DFT results

With r²SCAN+rVV10, we obtain for PtBe4C (P4/mmm) a conventional cell volume of 52.92 Å³, a number of formula units Z of 1 and a volume per atom of 8.820 Å³.
Calculations on HgZnS2 (P3m1) with LDA yield a conventional cell volume of 86.22 Å³, a number of formula units Z of 1 and a volume per atom of 21.55 Å³.
Calculations on CoAlB (Pmmm) with r2SCAN yield a conventional cell volume of 117.1 Å³, a number of atoms in the cell of 12 and a volume per atom of 9.760 Å³.
Calculations on Cu2InSe3 (Cc) with r²SCANh yield a conventional cell volume (Z = 4) of 549.1 Å³ and a volume per atom of 22.88 Å³.
With LDA, we obtain for C15 SrRh2 a conventional cell volume of 433.3 Å³ and a number of atoms in the cell of 24.
With HSE06, we obtain for CaThV2O8 (I-4m2) a conventional cell volume (24 atoms) of 339.4 Å³ and a volume per atom of 14.14 Å³.
With PBEsol, we obtain for CdMoTeO6 (P-421m) a conventional cell volume (18 atoms) of 249.7 Å³.
Calculations on HfTi2PdNi3As4 (Pm) with HSE03 yield a conventional cell volume of 170.0 Å³, a number of atoms in the cell of 11 and a volume per atom of 15.46 Å³.
Calculations on AlIn3Cu2 (Fmm2) with r2SCAN yield a conventional cell volume of 440.0 Å³ and a number of formula units Z of 4.
With PET-OMat-S (machine-learned potential), we obtain for perovskite cadmium metastannate a conventional cell volume (20 atoms) of 253.6 Å³ and a volume per atom of 12.68 Å³.
With r²SCAN+U, we obtain for Mn5SiO12 (C2/m) a conventional cell volume of 323.6 Å³, a number of atoms in the cell of 36 and a volume per atom of 8.990 Å³.
Calculations on B2 RhIn with r2SCAN yield a conventional cell volume (2 atoms) of 32.90 Å³.